{"compound": "PuSb4O12", "space_group": "Im-3", "method": "HSE06 hybrid DFT", "calculated least direct gap [eV]": 3.70}
{"compound": "KYbS₂", "space_group": "R3̄m", "method": "HSE06 hybrid DFT", "calculated least direct gap [eV]": 2.24}
{"compound": "CeGdO₂Br₂", "space_group": "P4mm", "method": "HSE06 hybrid DFT", "calculated least direct gap [eV]": 3.38}
{"compound": "Sr₆SbP₂Cl₃", "space_group": "C2/m", "method": "r2SCAN+rVV10", "calculated least direct gap [eV]": 1.08, "calculated band gap with spin-orbit coupling [eV]": 1.03}